Simulation summary

## Ga3La2SiZn4 (P-4m2, No. 115)
r2SCAN results
states at the Fermi level per eV per atom of its element (La 5d): 0.46
states at the Fermi level per eV per atom of its element (La 4f): 0.12
states at the Fermi level per eV per atom of its element (Zn 3d): 0.013
states at the Fermi level per eV per atom of its element (Ga 4s): 0.035
states at the Fermi level per eV per atom of its element (Ga 4p): 0.33
states at the Fermi level per eV per atom of its element (Si 3p): 0.25